Computed values

* MnTe3 in P2_1/m: rev-vdW-DF2 volume 25.9 Å³/atom
* Cmc21 WP2(010) on P-3m1 ZrS2(0001): r2SCAN+rVV10 (remark: this method failed a lab check: work of separation) work of separation 0.334 J/m²
* SrNiF4 in Cmc2_1: r2SCAN+U shear modulus 31 GPa, Young's modulus 82 GPa
* Sc7RhO12 in C2/c: HSE theoretical least direct gap 3.53 eV, density 4.33 g/cm³, energy above competing phases 9 meV/atom
* La5GeSe4 in I4/m: r2SCAN+rVV10 unscreened plasma energy of free electrons 4.18 eV, least unscreened plasma energy over polarisations 4.03 eV, lowest plasmon 1.38 eV, width of clear window above plasmon 0.00 eV, sunlight absorbed by an opaque piece 58 %, daylight through a 10 nm film 58 %
* Ta14NbRh(110) slab in Cmmm: r²SCAN surface energy 2.83 J/m2
* MgAuAl in Pnma: r²SCAN states at the Fermi level per eV per atom of its element (Au 5d) 0.073, states at the Fermi level per eV per atom of its element (Al 3p) 0.51
* CsKLiI3 in Cmcm: r2SCAN+rVV10 mean electron mass 0.35 m_e
* AuGaGe in P6_3mc: r²SCAN resistivity times mean free path along worst axis 32.9 ×10⁻¹⁶ Ω m²
* Cr4TiC5 in R-3m: GGA-PBEsol net moment 0.37 μB/atom
* Al2SiTe in I-42d, interstitial Te: HSE transition level above valence band (+2/0) 0.43 eV, transition level below conduction band (+2/0) 1.15 eV, transition level above valence band (0/-2) 1.46 eV, transition level below conduction band (0/-2) 0.12 eV
* Mg2Pd3Si in R-3m: r²SCAN states at the Fermi level 0.18 per eV per atom
* Pd2Sb in Cmc2_1: HSE06 + spin-orbit coupling undoped Seebeck coefficient (300 K) -4 μV/K, undoped Seebeck coefficient (600 K) -2 μV/K, undoped Seebeck coefficient (900 K) 4 μV/K
* RbMnSeCl6 in P1: r2SCAN+U+rVV10 energy above hull 157 meV/atom, density 2.79 g/cm³
* Rb2PbPuO6 in R-3m: r2SCAN shifted to the HSE06 gap refractive index at 589 nm (across c) 2.92, refractive index at 589 nm (along c) 2.80
* RbGd(SO4)2·H2O in P2_1/c: r²SCAN magnetisation 0.42 T